compound & symmetry & case & theory & S (600 K, doping 1e+18 cm⁻³) [uV/K] & S (600 K, doping 1e+19 cm⁻³) [uV/K] & S (600 K, doping 1e+20 cm⁻³) [uV/K] & S (600 K, doping 1e+21 cm⁻³) [uV/K] \\
\hline
MoZnTeO$_{6}$ & P2$_{1}$2$_{1}$2 & n-type carriers & r²SCAN + spin-orbit coupling & -740 & -542 & -345 & -161 \\